First-principles data

formula  symmetry  theory  remark  magnetic moment [μB per atom]
AgMgCr4Se8  F-43m  r²SCAN  -  0.80
NpCl2F2  P-1  r²SCAN+rVV10  -  0.00
triclinic Be₈Cd₁₅AgO₂₄  P1  r²SCAN  the magnetic order is undecided  0.02
orthorhombic Sn₂TeS  Pmn2₁  HSE06  -  0.00
tetragonal Ga₂Fe₄MoHf  P4/mmm  r²SCAN  -  0.00
trigonal InPtS₄  P-3  r²SCAN+rVV10  -  0.00
tetragonal Cu₂NiFe  P4mm  r²SCAN  -  0.86
MgTaVCoIr2Sb3  Pna21  r²SCAN  -  0.00
trigonal NiSr₃As₂O₉  P-3m1  optB88-vdW  -  0.14
Ca2AlTiO6  P21/c  r²SCAN  -  0.10
tetragonal MoCs₂OBr₅  I4mm  PBEsol  -  0.11
FePdNi  C2/m  AM05+SOC  -  1.25